Simulation summary

Calculations on La6PbBi [Fm-3m] with DFT-PBEsol yield an electron-phonon-coupling-weighted log-average phonon energy of 7.9 meV, a defect-free London length λL of 66 nm, a ξ_clean of 49 nm, a superconducting gap anisotropy on the Fermi surface of 16 % and a λ⟨ω²⟩ of 74 meV².

With DFT-PBEsol, we obtain for LiSr2PdH6 [P4/mmm] an electron-phonon-coupling-weighted log-average phonon energy of 48.1 meV, a defect-free London length λL of 73 nm, a ξ_clean of 285 nm, a superconducting gap anisotropy on the Fermi surface of 45 % and a λ⟨ω²⟩ of 3054 meV².

Calculations on TiMo2 [I4/mmm] with DFT-PBEsol yield an electron-phonon-coupling-weighted log-average phonon energy of 22.5 meV and a λ⟨ω²⟩ of 205 meV².

With DFT-PBEsol, we obtain for ZrCd [P4/mmm] an electron-phonon-coupling-weighted log-average phonon energy of 12.6 meV and a λ⟨ω²⟩ of 82 meV².

Calculations on NaAuBi [F-43m] with DFT-PBEsol yield an electron-phonon-coupling-weighted log-average phonon energy of 7.8 meV and a λ⟨ω²⟩ of 33 meV².

Calculations on BaMo2P2 [Immm] with DFT-PBEsol yield an electron-phonon-coupling-weighted log-average phonon energy of 17.9 meV and a λ⟨ω²⟩ of 160 meV².

Calculations on Sc2TaWC4 [R-3m] with DFT-PBEsol yield an electron-phonon-coupling-weighted log-average phonon energy of 22.2 meV, a defect-free London length λL of 75 nm, a ξ_clean of 35 nm, a superconducting gap anisotropy on the Fermi surface of 47 % and a λ⟨ω²⟩ of 1355 meV².

Calculations on La3Th2 [R-3m] with DFT-PBEsol yield an electron-phonon-coupling-weighted log-average phonon energy of 7.5 meV, a defect-free London length λL of 61 nm, a ξ_clean of 24 nm, a superconducting gap anisotropy on the Fermi surface of 24 % and a λ⟨ω²⟩ of 90 meV².

With DFT-PBEsol, we obtain for ordered Mg0.5Cd0.5 [Pmma] an electron-phonon-coupling-weighted log-average phonon energy of 11.7 meV and a λ⟨ω²⟩ of 77 meV².

With DFT-PBEsol, we obtain for ScTiRhPd [F-43m] an electron-phonon-coupling-weighted log-average phonon energy of 9.8 meV, a defect-free London length λL of 55 nm, a ξ_clean of 38 nm, a superconducting gap anisotropy on the Fermi surface of 39 % and a λ⟨ω²⟩ of 188 meV².

With DFT-PBEsol, we obtain for BaAu2Ge2 [I4/mmm] an electron-phonon-coupling-weighted log-average phonon energy of 5.1 meV, a defect-free London length λL of 51 nm, a ξ_clean of 323 nm, a superconducting gap anisotropy on the Fermi surface of 43 % and a λ⟨ω²⟩ of 75 meV².